Calculated properties

Task: estimate the G0W0@r²SCAN result for LiCu2Sb in I4/mmm.
Answer: excited-electron lifetime at 2 eV from one-shot GW 12.3 fs, mean free path for inelastic scattering of 2 eV electrons at the G0W0 level 9.6 nm, mean free path for inelastic scattering of 5 eV electrons at the G0W0 level 3.5 nm, G0W0 quasiparticle lifetime of holes 2 eV below the Fermi level 14.8 fs and inelastic mean free path (IMFP) of 2 eV holes from G₀W₀ 10.7 nm

Task: estimate the r²SCAN+rVV10 result for melt-quenched amorphous In₀.₃₇Hf₀.₂₅Ga₀.₂Zn₀.₁₈O₁.₅₃₅ (remark: a learned potential made the glass).
Answer: Cahill-Pohl minimum thermal conductivity at 300 K 0.91 W m-1 K-1, high-temperature limit of the Cahill-Pohl minimum thermal conductivity 1.0 W m-1 K-1, longitudinal wave velocity 4.89 km s⁻¹ and shear-wave velocity VS 2.51 km s⁻¹

Q: What does DFT-r2SCAN give for Er₅Mg₂₄ in I4̄3m?
A: The K0 is 42 GPa.

Q: What does DFT-r2SCAN give for InGa₅Al in P4/mmm?
A: The Re(ε) at 633 nm is -49 and the imaginary dielectric function ε2(633 nm) is 27.